First-principles data

| compound | symmetry | theory | result |
|---|---|---|---|
| HfCu4Cd | F-43m | r2SCAN meta-GGA | conventional cell volume (24 atoms) 338.4 Å³; volume per atom 14.10 Å³ |
| tetragonal Sr₂Sc₂Si₂O | #139 | DFT (PBEsol) | conventional cell volume 305.2 Å³; number of atoms in the cell 14; volume per atom 21.80 Å³ |
| tetragonal ZrInSe | #129 | DFT-LDA | conventional cell volume 122.7 Å³; number of atoms in the cell 6 |
| hcp technetium | #194 | r2SCAN+D4 | conventional cell volume 28.24 Å³; number of atoms in the cell 2 |